DFT results

Q: What does r2SCAN meta-GGA give for TcZr (Pm-3m)?
A: The bulk modulus is 183 GPa.

Task: estimate the r²SCAN + spin-orbit coupling result for CB electrons in AuNaO<sub>2</sub> (Cmcm).
Answer: highest power factor over relaxation time (300 K) 11 ×10¹⁰ W/(m K² s), highest power factor over relaxation time (600 K) 31 ×10¹⁰ W/(m K² s) and highest power factor over relaxation time (900 K) 55 ×10¹⁰ W/(m K² s)

Q: What does r²SCAN+U give for Fe<sub>2</sub>Li<sub>3</sub>Ni<sub>2</sub>O<sub>8</sub> (P-1)?
A: The energy above hull is 62 meV/atom and the density is 4.49 g/cm³.

Measurements on BaCuO2 (Im-3m) find a bulk modulus of 114 GPa.
Task: estimate the r2SCAN meta-GGA result for BaCuO2 (Cmcm).
Answer: highest mode slope 4.3 cm-1/GPa, highest mode Gruneisen parameter 0.62, least Gruneisen parameter of modes from 50 cm-1 -2.0 and bulk modulus 84 GPa

Experimentally, Cu2SiTe4Zn (I-42m) has a band gap of 1.47 eV (tetragonal).
Q: What does HSE06 hybrid DFT give for stannite-type Cu<sub>2</sub>SiTe<sub>4</sub>Zn?
A: The computed band gap is 1.02 eV.

Q: What does DFT (PBEsol) give for BaIn<sub>4</sub>IrRh<sub>2</sub> (R-3m)?
A: The volume is 22.0 Å³ per atom.

Q: What does rVV10 give for LuSBr (Pmmn)?
A: The lowest optical phonon at the zone centre (negative if imaginary) is 50.63 cm⁻¹.

Q: What does r²SCAN+rVV10 give for a W (100) [Im-3m]/Cs<sub>2</sub>ZrCl<sub>6</sub> (100) [Fm-3m] junction?
A: The shortest distance across is 2.73 Å and the interface dipole is 1.72 eV.

Task: estimate the r²SCAN+rVV10 result for K<sub>2</sub>Mg<sub>3</sub>S<sub>4</sub> (P2/c).
Answer: volume 24.7 Å³ per atom

Q: What does r2SCAN meta-GGA give for TiVGe2 (Pmm2)?
A: The volume is 15.1 Å³ per atom.

Task: estimate the rVV10 result for BrCrSe (C2/m) (spins up-up-down).
Answer: mean distance to the nearest neighbour 2.547 Å

Task: estimate the SevenNet-0 (machine-learned potential) result for Ga<sub>2</sub>Ni<sub>5</sub>Si (I4/mmm).
Answer: formation energy -0.40 eV per atom